crystal  space group  theory  result
tetragonal Ta2CdO6  P4_2/mnm  DFT (PBEsol)  cell volume (Z = 2) 222.9 Å³
tetragonal WAgCsSe4  I-4  HSEsol  cell volume 425.9 Å³; number of formula units Z 2
orthorhombic Ti3BO  Cmcm  r2SCAN meta-GGA  cell volume 230.8 Å³; number of atoms in the cell 20
tetragonal ordered TiRhCuIn0.5Al0.5  P-4m2  r2SCAN meta-GGA  cell volume 116.6 Å³; number of atoms in the cell 8
orthorhombic YLa3Cs2Cl14  Cmcm  r2SCAN+rVV10  cell volume (Z = 4) 2334 Å³
triclinic Au2MnF8  P-1  r2SCAN+U+rVV10  cell volume (Z = 1) 153.9 Å³; volume per atom 13.99 Å³
trigonal Be2HgCdS4  P3m1  r2SCAN meta-GGA  cell volume 157.4 Å³; number of formula units Z 1; volume per atom 19.68 Å³
orthorhombic CrGe2O6  Amm2  r2SCAN+U  cell volume (36 atoms) 338.4 Å³